{"compound": "tetragonal Ni2LaB2C", "space_group": "I4/mmm", "method": "r²SCAN", "reflectance (450 nm) [%]": 51, "reflectance (550 nm) [%]": 52, "reflectance (633 nm) [%]": 49, "reflectance (650 nm) [%]": 48}
{"compound": "ZrZn", "space_group": "Pm-3m", "method": "r²SCAN", "phonon-limited resistivity at 300 K along the best direction in r2SCAN [μΩ cm]": 28.21, "ratio of the highest to the lowest resistivity by direction in r2SCAN": 1.00, "phonon-limited resistivity at 77 K by Ziman's formula in r2SCAN [μΩ cm]": 5.11, "rise of the phonon-limited resistivity with temperature at 300 K in r2SCAN [% per K]": 0.353, "Drude lifetime of the electrons at 300 K in r2SCAN [fs]": 49.3, "plasma energy in r2SCAN [eV]": 1.87}
{"compound": "tetragonal RhRuBaGe2", "space_group": "I-4m2", "method": "revTPSS", "volume [Å³ per atom]": 20.4}
{"compound": "hexagonal Pd3LaGe2", "space_group": "P63/mmc", "method": "r²SCAN", "reflectance (450 nm) [%]": 43, "reflectance (550 nm) [%]": 50, "reflectance (633 nm) [%]": 55, "reflectance (650 nm) [%]": 56}
{"compound": "orthorhombic IrMgB4", "space_group": "Pbam", "method": "r²SCAN", "density [g/cm³]": 7.58, "energy above competing phases [meV/atom]": 58, "cohesive energy [eV/atom]": 5.85, "states at Fermi level [per eV per atom]": 0.11}
{"compound": "BaCaAl4O8", "space_group": "Imm2", "system": "at 600 K", "method": "r²SCAN", "lattice thermal conductivity within one 100 nm grain (a) [W/(m K)]": 2.2, "lattice thermal conductivity within one 100 nm grain (b) [W/(m K)]": 2.4, "lattice thermal conductivity within one 100 nm grain (c) [W/(m K)]": 2.2}
{"compound": "tetragonal TaNaO3", "method": "r²SCAN", "mean Bader basin volume (Na) [Å³]": 8.3, "mean Bader basin volume (Ta) [Å³]": 8.9, "mean Bader basin volume (O) [Å³]": 14.1}
{"compound": "Cu5O2(AsO4)2", "space_group": "P-1", "method": "r2SCAN+U", "net moment [μB per atom]": 0.00}
{"compound": "Sb43S57 glass", "method": "r2SCAN with HSE06's shift", "remark": "a learned potential made the glass", "refractive index at 1550 nm": 2.933}
{"compound": "rhombohedral SnZnPb2Te4", "space_group": "R-3m", "system": "fixed Pb2CdSnTe4 cell", "method": "PBEsol", "density of states within about 0.2 eV of the Fermi level [states/eV per atom]": 0.065}
{"compound": "AuGaSiSe4", "space_group": "I-4", "method": "r2SCAN+D3(BJ)", "hole mass (harmonic mean over directions) [m_e]": 1.316}
{"compound": "tetragonal LuSi2NbO8", "space_group": "I-4m2", "method": "PET-OMat-S (machine-learned potential)", "elastic constant C44 [GPa]": 93.65, "Poisson's ratio (Hill average)": 0.294, "longitudinal speed of sound in a polycrystal [km/s]": 7.600, "transverse speed of sound in a polycrystal [km/s]": 4.102, "elastic Debye temperature [K]": 610.9}
{"compound": "MgNb3O8", "space_group": "Cm", "method": "r2SCAN shifted to the HSE06 gap", "theoretical onset above band gap [eV]": 0.10, "onset of direct absorption at 10 per μm [eV]": 0.81, "efficiency of an ideal solar cell 0.5 μm thick by direct absorption [%]": 21.1}
{"compound": "tetragonal MnVTiN", "space_group": "I4mm", "method": "r²SCAN", "unscreened plasma energy of free electrons [eV]": 3.55, "least unscreened plasma energy over polarisations [eV]": 2.44, "lowest plasmon [eV]": 11.95, "sunlight absorbed by an opaque piece [%]": 47, "daylight through a 10 nm film [%]": 22, "width of hyperbolic range [eV]": 0.03}
{"compound": "D019 AlTi3", "method": "r²SCAN", "energy given off on taking up solid Al [eV per Al atom]": 0.74, "mass that the first step takes up as Al [%]": 31.6}
{"compound": "cubic Ni4PdTi", "space_group": "F-43m", "method": "r²SCAN", "density of states within about 0.4 eV of the Fermi level [states/eV per atom]": 1.010}
{"compound": "tetragonal Mn5Nb4Zr", "space_group": "P4/mmm", "method": "r²SCAN", "energy of formation [eV per atom]": 0.04}
{"compound": "orthorhombic CaB2S4", "space_group": "Pbcn", "system": "300 K", "method": "r²SCAN", "cubic forces at classical thermal displacements percent of harmonic": 16}
{"compound": "Ca2TiSnSi2O10", "space_group": "P-1", "system": "Al on Si's site", "method": "r2SCAN with HSE06 band edges", "zero phonon line (electron capture at charge 0) [eV]": 3.79, "relaxation energy (electron capture at charge 0) [eV]": 1.36, "mean phonon energy (electron capture at charge 0) [meV]": 62, "lower bound on the Huang Rhys factor (electron capture at charge 0)": 21.8, "classical barrier to nonradiative capture (electron capture at charge 0) [eV]": 1.09, "emission peak if radiative (electron capture at charge 0) [eV]": 2.44}
{"compound": "trigonal TiMg2O4", "space_group": "P-3m1", "system": "fixed Mg2SiO4 cell", "method": "PBEsol", "static permittivity": 8.2, "measured": "unstrained TiMg2O4 (phase not stated): static permittivity = 14 (ceramic, approximate value)"}
{"compound": "trigonal Mn2MgK3Cl9", "space_group": "P-3m1", "method": "r2SCAN+U+rVV10", "electron density of states mass [m_e]": 2.3, "effective density of conduction states at 300 K [per cm³]": 8.6e+19, "distance to the next conduction band of its spin [eV]": 0.01, "hole mass [m_e]": 4.9, "hole density of states mass [m_e]": 11, "effective density of valence states at 300 K [per cm³]": 9.6e+20}
{"compound": "monoclinic V4TiFeO12", "space_group": "C2", "method": "r2SCAN+U", "electron mass (along a) [m_e]": 2.8, "electron mass (along b) [m_e]": 4.5, "electron mass (normal to the ab plane) [m_e]": 25}
{"compound": "monoclinic Sn2La6SbSe3", "space_group": "C2/m", "method": "r2SCAN+rVV10", "remark": "metallic, and in good metals electrons carry most of the heat", "bulk over shear modulus": 1.77, "longitudinal sound speed [km/s]": 4.10, "transverse sound speed [km/s]": 2.33, "mean sound speed [km/s]": 2.59, "Debye temperature [K]": 243, "minimum lattice thermal conductivity [W/(m K)]": 0.48}
{"compound": "77Ga2O3-23SnO2 glass (mol%)", "method": "r2SCAN+rVV10", "remark": "a learned potential made the glass", "electronic dielectric constant": 3.72, "static dielectric constant": 11.9}
{"compound": "Ga0.5Al0.5As/Al0.4375In0.5625P heterojunction, coherently strained to (001)-oriented GaAs", "method": "HSE06+SOC", "electron barrier from the first layer into the second [eV]": -0.166, "hole barrier from the first layer into the second [eV]": 0.413, "theoretical first layer's gap [eV]": 1.96, "theoretical second layer's gap [eV]": 2.20}
{"compound": "I4/mmm SrGa4(112) on P63/mmc PtSn(10-11)", "method": "r2SCAN+rVV10", "work of separation [J/m²]": 2.16, "shortest distance across [Å]": 2.36, "contact potential [eV]": -1.08}
{"compound": "Sn6SSeTe4", "space_group": "P3m1", "method": "HSE06", "theoretical band gap [eV]": 0.40}
{"compound": "triclinic Cr2Cu3O8", "space_group": "P-1", "method": "r2SCAN+U", "log moment slope with log volume": -0.51, "hydrostatic bulk modulus [GPa]": 75.7}
{"compound": "trigonal Pu2H2IBr3", "space_group": "P3m1", "method": "r2SCAN+rVV10", "electrons per atom (filled shells, Pu 6d)": 2.1, "electrons per atom (filled shells, Pu 5f)": 5.3, "band centre from the valence band top (filled shells, Pu 5f) [eV]": -0.92, "electrons per atom (filled shells, H 1s)": 1.0, "band centre from the valence band top (filled shells, H 1s) [eV]": -3.53, "electrons per atom (filled shells, I 5p)": 5.1}
{"compound": "orthorhombic PtLa4O8", "space_group": "Cmmm", "system": "at p = 1.5 GPa", "method": "PET-OMat-S (machine-learned potential)", "volume [Å³ per atom]": 14.5}
{"compound": "orthorhombic HgMg3O4", "space_group": "Cmmm", "system": "substitutional F on the O site, 4h site at (0.22, 0, 0.5), in equilibrium with the host's decomposition products", "method": "r2SCAN with HSE06 band edges", "formation energy with Fermi level at valence band top (charge +1) [eV]": -0.67, "formation energy with Fermi level at valence band top (charge 0) [eV]": 1.47, "formation energy with Fermi level at valence band top (charge -1) [eV]": 4.20}
{"compound": "cubic SnNi6Sc12", "space_group": "Im-3", "method": "r²SCAN", "remark": "the magnetic order is undecided", "net moment [μB per atom]": 0.08}